Computed values

At the r²SCAN level, Zr4NbZn3 [#123] shows an imaginary part of the interband dielectric function at 0.5 eV of 57, an imaginary part of the interband dielectric function at 0.75 eV of 39, an imaginary part of the interband dielectric function at 1 eV of 34, an imaginary part of the interband dielectric function at 1.25 eV of 32, an imaginary part of the interband dielectric function at 1.5 eV of 22 and an imaginary part of the interband dielectric function at 2 eV of 22.

At the HSE06 level, Sr2ScMoO6 [P21/c] shows a size of the largest magnetic moment inside any molybdenum atomic sphere of 0.51 Bohr magnetons.

According to HSE06+D3, As2Se3 [#12] has an electron effective mass m* of 0.16 mₑ. Experimentally, As2Se3 (phase not stated) has an electron mass of 0.36 m_e.

According to r2SCAN+rVV10, amorphous Sb27Ge19Se54 (remark: a learned potential made the glass; this method failed its lab check; its conductivities tend to be low) has an Allen-Feldman thermal conductivity at 300 K of 0.162 W m⁻¹ K⁻¹ and a thermal diffusivity at 300 K of 0.120 mm²/s.